## Pt(001) on Sr2TiO4(001) (K2NiF4 structure)
r2SCAN+rVV10 results
remark: this method failed a lab check: a work of adhesion's change between two substrates
work of separation: 1.49 J/m²
work of adhesion (at most twice the metal's surface energy): 1.49 J/m²
contact angle: 114 degrees